Calculated properties

| Formula | Symmetry | Case | Theory | Remark | Transition level (2+/0) above E_v [eV] | Transition level (2+/0) below E_c [eV] |
|---|---|---|---|---|---|---|
| Li2(OH)I | Pnma | oxygen vacancy | DFT-HSE06 | further charges may be stable | 1.32 | 4.13 |